Simulation summary

K2RhS2 [Immm] by r2SCAN => electron mass parallel to the a-axis 0.56 m0, me*[001] 4.8 m0, electron effective mass along the b axis 5.7 m0
C8H24Cl2N2O [C2/c] by r²SCAN+rVV10 => electron effective mass along the b axis 0.81 m0, me*[001] 1.0 m0
Li2Mn3AlO8 [C2/m] by r²SCAN+U => effective mass of electrons at an angle of 24° to the normal of the ab plane 1.7 m0, electron effective mass along the b axis 1.9 m0, me* at 4° from [10−1] 3.7 m0
LaY3V4O16 [C222] by r2SCAN => electron mass parallel to the a-axis 1.1 m0, electron effective mass along the b axis 1.4 m0, me*[001] 1.4 m0
C8H7ClO2S [P21/c] by r²SCAN+rVV10 => electron effective mass along the b axis 1.5 m0, electron effective mass in a direction tilted 29 degrees from the a axis 2.4 m0, effective mass of electrons at an angle of 29° to the normal of the ab plane 2.8 m0
Sr7O(BO3)4 [C2/c] by r2SCAN => me* at 17° from [10−1] 0.62 m0, me* at 17° from [101] 0.65 m0
Li2SrPbSb2 [P-3m1] by r²SCAN+rVV10 => me* (∥ ab) 0.24 m0, me*[001] 0.15 m0
β-NaMnO2 by r²SCAN+U => electron mass parallel to the a-axis 0.71 m0, me*[001] 3.4 m0, electron effective mass along the b axis 6.9 m0
Tl4PoSe4 [C2/m] by r²SCAN+rVV10 => electron effective mass along the b axis 0.11 m0, electron mass parallel to the a-axis 0.17 m0, out-of-plane (⊥ ab) electron effective mass m* 8.2 m0
Na3Ni3AsO8 [P-1] by r²SCAN+U => electron effective mass in a direction tilted 17 degrees from the a axis 1.6 m0, me* at 14° from [110] 2.4 m0, effective mass of electrons at an angle of 3° to the normal of the ab plane 6.3 m0
Sr6MnN5 [P6_3/mcm] by r2SCAN => me* (∥ ab) 3.4 m0, me*[001] 9.6 m0
La3BiSn4O14 [R-3m] by r2SCAN => me* (∥ ab) 0.68 m0, me*[001] 0.42 m0
Ag2PbNpCl8 [P-1] by r²SCAN+rVV10 => electron effective mass in a direction tilted 6 degrees from the a axis 29 m0
C16H14N4O3S [P-1] by r²SCAN+rVV10 => conduction-band effective mass along the [110] axis 2.6 m0, me* at 5° from [1−10] 17 m0
Fr2ThO3 [C2/m] by r2SCAN => electron mass parallel to the a-axis 0.30 m0, electron effective mass along the b axis 0.34 m0, out-of-plane (⊥ ab) electron effective mass m* 0.51 m0
CsAuCl4 [C2/c] by r²SCAN+rVV10 => electron effective mass in a direction tilted 2 degrees from the a axis 1.1 m0, electron effective mass along the b axis 4.0 m0, effective mass of electrons at an angle of 2° to the normal of the ab plane 19 m0
C5H8LiNO4 [P2_12_12_1] by r²SCAN+rVV10 => electron mass parallel to the a-axis 4.1 m0, electron effective mass along the b axis 6.8 m0, me*[001] 11 m0
C20H16N4O16Pr2 [P-1] by r²SCAN+rVV10 => me* at 10° from [1−11] 4.6 m0, electron effective mass m* along a direction tilted 19° from the reciprocal axis b* 7.0 m0, electron effective mass in a direction tilted 25 degrees from the a axis 18 m0
KTl2PaS4 [P2/m] by r²SCAN+rVV10 => conduction-band effective mass along the [101] axis 1.4 m0, electron effective mass along the b axis 3.6 m0, me* at 2° from [10−1] 25 m0
YGa2BO6 [C2/c] by r2SCAN => electron effective mass me* at 13° from c 0.50 m0, electron mass transverse to that direction 0.47 m0
K2PrCl5 [Pnma] by r²SCAN+rVV10 => electron mass parallel to the a-axis 1.9 m0, electron effective mass along the b axis 4.3 m0, me*[001] 7.9 m0
BiZnO2F [P21/m] by r²SCAN+rVV10 => electron effective mass along the b axis 0.62 m0, electron effective mass me* at 20° from c 0.63 m0, effective electron mass at 20° to the a* axis 1.5 m0
Sr2HoMoO6 [P2_1/c] by r²SCAN+U => electron effective mass along the b axis 0.70 m0, electron mass parallel to the a-axis 0.91 m0
CsRbNpO4 [I4mm] by r2SCAN => me* (∥ ab) 1.5 m0
LiBiCu2F8 [I422] by r2SCAN => me* (∥ ab) 28 m0
AgZnAlF6 [P-31c] by r2SCAN => me* (∥ ab) 0.54 m0, me*[001] 0.56 m0
AgCuF6 [R-3] by r2SCAN => me* (∥ ab) 4.0 m0, me*[001] 1.5 m0
AgHI2 [Pccm] by r²SCAN+rVV10 => electron effective mass along the b axis 0.28 m0, me*[001] 0.31 m0, electron mass parallel to the a-axis 0.31 m0
CrBr2·2H2O [C2/m] by r²SCAN+U+rVV10 => me* at 2° from [10−1] 0.65 m0, effective mass of electrons at an angle of 28° to the normal of the ab plane 1.2 m0, electron effective mass along the b axis 2.7 m0
BeAlH5 [P2_1] by r2SCAN => electron effective mass me* at 12° from c 0.73 m0, effective electron mass at 12° to the a* axis 2.2 m0, electron effective mass along the b axis 2.7 m0
K3Y2BiO6 [C2/m] by r2SCAN => me* at 10° from [101] 2.3 m0, electron effective mass along the b axis 7.8 m0, me* at 15° from [10−1] 9.4 m0
Na3H2F [P-3m1] by r2SCAN => me* (∥ ab) 0.74 m0, me*[001] 0.34 m0